According to r2SCAN, Er2Rh3Si (R-3m, rhombohedral) has an interband ε2 (0.5 eV) of 35, an interband ε2 (0.75 eV) of 41, an interband ε2 (1 eV) of 30, an interband ε2 (1.25 eV) of 32, an interband ε2 (1.5 eV) of 30 and an interband ε2 (2 eV) of 23.
At the r2SCAN level, Y5CoSe4 (I4/m, tetragonal) shows a largest spin moment within a sphere of 0.95 μB.